Simulation summary

HfZrO4 (space group Pc), interstitial O next to interstitial O, an ordered alloy / HSE06 (remark: the host may rearrange around O_i–O_i(+4); O_i–O_i(+4) may not be converged) / metastable (4+/3+) CTL above the VBM: 1.18 eV / metastable (4+/3+) CTL below the CBM: 4.41 eV